Calculated properties

NiSi2/Si(001) Schottky contact, with segregated Er / r2SCAN with HSE06 band edges (remark: this method failed its lab check; 4f levels left out) / Ec − EF at the interface -0.02 eV / EF − Ev at the interface 1.14 eV
NaAu2PSe4 in No. 23 / r2SCAN + SOC / SOC-induced valence-band spin splitting 25 meV / valence-band spin-splitting constant 0.21 eV Å / conduction-band spin splitting Δc 35 meV / spin-splitting strength α in the conduction band 0.22 eV Å
ZrTaMo2 in Fm-3m / PET-OMAD-S (machine-learned potential) / bulk modulus K 173 GPa
Y3Fe6Al2 in No. 229 / r2SCAN / absolute value of the nuclear quadrupole coupling constant of aluminum 4.73 MHz / highest pure quadrupole resonance frequency of aluminum 1.42 MHz
Fr3WAsSe3 in No. 62 / HSE06 / calculated smallest direct band-gap energy Eg,dir 2.08 eV / calculated Eg^SOC 2.05 eV
PbFCl-type YSF, free holes / r2SCAN + SOC / thermoelectric power at 300 K and a carrier density of 1e+18 cm⁻³ 530 uV/K / thermoelectric power at 300 K and a carrier density of 1e+19 cm⁻³ 336 uV/K / thermoelectric power at 300 K and a carrier density of 1e+20 cm⁻³ 168 uV/K / thermoelectric power at 300 K and a carrier density of 1e+21 cm⁻³ 69 uV/K
Mn2PdAu in No. 47 / r2SCAN / principal EFG component Vzz at the Mn site 1.89 ×10²¹ V/m² / manganese electric field gradient (EFG) asymmetry parameter 0.08 / absolute value of the nuclear quadrupole coupling constant of manganese 15.1 MHz / highest pure quadrupole resonance frequency of manganese 4.53 MHz / principal EFG component Vzz at the Pd site -5.39 ×10²¹ V/m² / palladium electric field gradient (EFG) asymmetry parameter 0.22
AuGeSiP3 in No. 8 / PET-OMAD-S (machine-learned potential) / atomic volume 19.6 Å³/atom
In2GaAl2Sb5 in No. 119 / SevenNet-l3i5 (machine-learned potential) (remark: without LO-TO splitting) / ω_max(Γ) 273 1/cm
La2ScTaO7 in No. 74 / HSE06 / ε∞ 4.21 / RI 2.05 / birefringence Δn 0.036 / sub-gap reflectivity R 0.119 / electronic polarizability 18.8 Å³ per formula unit
Ba2HfZrN4 in P4mm, at 600 K / r2SCAN / lattice thermal conductivity κL in the a direction 3.1 W/(m·K) / κL,b 3.1 W/(m·K) / lattice thermal conductivity along the c axis 1.9 W/(m·K)
Ca2RhSi in No. 26 / r2SCAN (remark: the magnetic order is undecided) / net magnetic moment μ 0.01 μB/atom